First-principles data

When a two-dimensional crystal of BiTeI (P63mc) (4 layers) is calculated with r²SCAN+D4, the cleavage energy Ecl is 0.22 J/m².

When a two-dimensional crystal of NbCoTe2 (P21/c) (2 layers) is calculated with PBE+D3(BJ), the cleavage energy Ecl is 0.68 J/m².

We ran LDA on a two-dimensional crystal of 1T-HfS2 (P-3m1) (4 layers) and found that its cleavage energy Ecl is 0.21 J/m².

We ran PBE+D3(BJ) on a two-dimensional crystal of NbSe2 (P63/mmc) (1 layer) and found that its cleavage energy Ecl is 0.56 J/m².

When a sheet of 2H-WS2 (P63/mmc) (1 layer) is calculated with LDA, the cleavage energy Ecl is 0.34 J/m².

We ran PBEsol+D3 on a two-dimensional crystal of epsilon-GaTe (P-6m2) (2 layers) and found that its cleavage energy Ecl is 0.34 J/m².

We ran PBE+D3(BJ) on a two-dimensional crystal of InGaSeTe (P3m1) (2 layers) and found that its cleavage energy Ecl is 0.19 J/m².

When a two-dimensional crystal of WSeTe (P63mc) (1 layer) is calculated with rVV10, the cleavage energy Ecl is 0.48 J/m².

When a two-dimensional crystal of NbSSe (R3m) (3 layers) is calculated with rev-vdW-DF2, the cleavage energy Ecl is 0.46 J/m².

We ran PBE+D3(BJ) on a two-dimensional crystal of Bi2Sb2SeTe5 (Pm) (1 layer) and found that its cleavage energy Ecl is 0.43 J/m².

When a two-dimensional crystal of MoSeTe (R3m) (2 layers) is calculated with LDA, the cleavage energy Ecl is 0.34 J/m².

When a two-dimensional crystal of MgAl2H8 (P-3m1) (3 layers) is calculated with PET-MAD-S 1.6+D3(BJ) (machine-learned potential), the cleavage energy Ecl is 0.43 J/m².

When a sheet of Ti2N2FBr (Pmm2) (1 layer) is calculated with PBE+D3(BJ), the cleavage energy Ecl is 0.33 J/m².

When a sheet of 2H-PbI2 (P-3m1) (3 layers) is calculated with CHGNet 0.3.0+D3(BJ) (machine-learned potential), the cleavage energy Ecl is 0.19 J/m².

When a two-dimensional crystal of W2S3Se (P21/m) (1 layer) is calculated with PBE+D3(BJ), the cleavage energy Ecl is 0.55 J/m².

We ran LDA on a two-dimensional crystal of WMoO6 (Pmn21) (1 layer) (remark: doubtful: it includes the strain energy of another functional's geometry) and found that its cleavage energy Ecl is 0.27 J/m².